DFT results

Within r²SCAN+rVV10 with HSE06 band edges, the point defect Mg$_{\mathrm{Ga}}$ in Ga$_4$GeSb$_2$Te (I-42m, tetragonal) (at the defect's most favorable μ limit) is found to have a formation energy with Fermi level at valence band top (charge 0) of 1.55 eV and a formation energy with Fermi level at valence band top (charge -1) of 1.57 eV.